First-principles data

r2SCAN run on Sr3Zn2In2Ge4 [P-3m1] finished: average volume per atom = 25.4 Å³/atom
HISS run on Zn3CdSe3Te [R3m] finished: average volume per atom = 25.5 Å³/atom
r2SCAN run on Rh5Mg3B2 [P4/mbm] finished: average volume per atom = 13.0 Å³/atom
PET-OMat-S (machine-learned potential) run on Al4PAs2Sb [I-42m] finished: average volume per atom = 24.3 Å³/atom